According to HSE06, a (110)-oriented film of MnRu₂Ta₃ (~9 Å thick, outermost Mn replaced by V) has a density of states within about 0.2 eV of the Fermi level of 0.501 states/eV per atom, a spin polarisation near the Fermi level of -17.52 % and a largest spin moment on one atom of 1.947 μB.

At the HSE06 level, Al₂Co₂Ni (R3m) shows a density of states within about 0.2 eV of the Fermi level of 0.345 states/eV per atom, a spin polarisation near the Fermi level of -39.85 % and a largest spin moment on one atom of 1.927 μB.